DFT results

Q: What does r2SCAN meta-GGA give for In2Se8Zn5 (space group No. 119)?
A: The cell volume is 745.9 Å³ and the number of formula units Z is 2.

Q: What does DFT (PBE) give for scheelite-type BaWO4 (space group I41/a)?
A: The volume of the unit cell is 422.3 Å³ and the number of atoms in the cell is 24.

Task: estimate the r²SCAN+rVV10 result for C14H12InN5O8 (space group No. 41).
Answer: volume of the unit cell (Z = 4) 1670 Å³

Q: What does r2SCAN meta-GGA give for Cu2La3O4Se2 (space group No. 139)?
A: The conventional cell volume (22 atoms) is 403.5 Å³ and the volume per atom is 18.34 Å³.

Task: estimate the RPBE result for HfMnNi2O6 (space group No. 146) (remark: not the ground state; doubtful).
Answer: cell volume (hexagonal axes, Z = 3) 324.8 Å³ and volume per atom 10.83 Å³

Task: estimate the r2SCAN meta-GGA result for Mo2N6W (space group No. 1).
Answer: volume of the conventional unit cell (72 atoms) 1026 Å³

Task: estimate the mBEEF result for AlMoO2 (space group No. 166).
Answer: unit cell volume (hexagonal axes) 130.8 Å³ and number of formula units Z 3

Task: estimate the DFT (PBE) result for AsBaHZn (space group No. 129).
Answer: volume of the unit cell 172.5 Å³ and number of formula units Z 2